Calculated properties

Task: estimate the r2SCAN meta-GGA result for tetragonal Ca$_{3}$O$_{2}$ (P4/nmm).
Answer: formation enthalpy -2.54 eV per atom